- K₂Ni(CO₃)₂·4H₂O [#14], temp. 300 K: r2SCAN+U+rVV10 volumetric specific heat at constant volume 2.21 MJ/(m³ K)
- SrAcB12 [Fm-3m]: r²SCAN CIELAB lightness L* 50, colour parameter a* -8, CIELAB b* -14, chroma in the CIE L*a*b* colour space 16